Calculated properties

monoclinic Sn2RhSr2 (C2/m) / DFT (r2SCAN) / n(Rh 4d) per atom summed over filled states 8.6 / occupied Rh 4d band center relative to the Fermi level -2.08 eV / n(Sn 5s) per atom summed over filled states 1.6 / occupied Sn 5s band center relative to the Fermi level -7.29 eV / n(Sn 5p) per atom summed over filled states 3.3 / occupied Sn 5p band center relative to the Fermi level -2.03 eV